We ran r²SCAN+rVV10 on tetragonal CaSnN2 [I41/amd] and found that its calculated density is 5.87 g/cm^3, its energy relative to competing phases is 102 meV per atom and its cohesive energy per atom is 4.42 eV/atom. When orthorhombic K3InAs2 [Ibam] is calculated with r²SCAN+rVV10, the calculated density is 3.21 g/cm^3, the energy relative to competing phases is -21 meV per atom and the cohesive energy per atom is 2.53 eV/atom. When monoclinic Nb3V2Te4 [C2/m] (no spin) is calculated with r²SCAN, the calculated density is 7.25 g/cm^3, the cohesive energy per atom is 4.60 eV/atom and the density of states at the Fermi energy is 0.472 per eV per atom. When orthorhombic Th5SiSe4 [Immm] is calculated with r²SCAN, the calculated density is 9.40 g/cm^3, the energy relative to competing phases is 13 meV per atom, the cohesive energy per atom is 6.02 eV/atom and the density of states at the Fermi energy is 0.64 per eV per atom. We ran r²SCAN on CuTiSe2 [R3m] and found that its calculated density is 5.73 g/cm^3, its energy relative to competing phases is 83 meV per atom, its cohesive energy per atom is 4.30 eV/atom and its density of states at the Fermi energy is 0.31 per eV per atom. When cubic MnCoAs [F-43m] is calculated with r²SCAN, the calculated density is 7.38 g/cm^3, the energy relative to competing phases is 83 meV per atom, the cohesive energy per atom is 3.86 eV/atom and the density of states at the Fermi energy is 0.58 per eV per atom. We ran r²SCAN on monoclinic La4RhO7 [C2/m] and found that its calculated density is 6.89 g/cm^3, its energy relative to competing phases is 31 meV per atom and its cohesive energy per atom is 6.61 eV/atom. We ran r²SCAN+U+rVV10 on triclinic Na2CuCr2O8 [P-1] and found that its calculated density is 3.43 g/cm^3 and its energy relative to competing phases is 0 meV per atom. We ran r²SCAN+rVV10 on triclinic FeSi2P6 [P1] (no spin) and found that its calculated density is 3.50 g/cm^3 and its cohesive energy per atom is 4.14 eV/atom. We ran r²SCAN+rVV10 on amorphous ITO (Sn:In = 68:32) (remark: a learned potential made the glass) and found that its mass density (ρ) is 6.71 g/cm^3. We ran r²SCAN on tetragonal Sc2FeAg [P4/mmm] and found that its calculated density is 5.81 g/cm^3. We ran r²SCAN on K3W4O12 [Im-3m] and found that its calculated density is 7.36 g/cm^3, its energy relative to competing phases is 10 meV per atom, its cohesive energy per atom is 5.95 eV/atom and its density of states at the Fermi energy is 0.18 per eV per atom.